{"compound": "BeLiP", "space_group": "F-43m", "method": "r2SCAN+rVV10", "net magnetisation [μB per formula unit]": 0.00}
{"compound": "IrSeBr", "space_group": "F-43m", "method": "r2SCAN+rVV10", "net magnetisation [μB per formula unit]": 0.00}
{"compound": "barium titanium sulfide (BaTiS3)", "space_group": "P6_3mc", "method": "DFT-r2SCAN", "net magnetisation [μB per formula unit]": 0.00}
{"compound": "Cu6KO8", "space_group": "Pmmm", "method": "DFT-r2SCAN", "remark": "the magnetic order is undecided", "net magnetisation [μB per formula unit]": 0.00}
{"compound": "GaFeRbF6", "space_group": "P312", "method": "LDA+U", "remark": "another spin order may be lower", "net magnetisation [μB per formula unit]": 4.00}
{"compound": "SnCd6O8", "space_group": "Fm-3m", "method": "DFT-HSE06", "net magnetisation [μB per formula unit]": 0.00}
{"compound": "NaPS3", "space_group": "P21/m", "method": "DFT-PBE", "net magnetisation [μB per formula unit]": 0.00}
{"compound": "CdMgSr6", "space_group": "P4/mmm", "method": "DFT-r2SCAN", "net magnetisation [μB per formula unit]": 0.00}